Computed values

zircon-type hafnium orthosilicate, silicon–vacancy complex (Si_Hf–v_Hf) by PBE0 → metastable E(2−/3−) - E_VBM 2.32 eV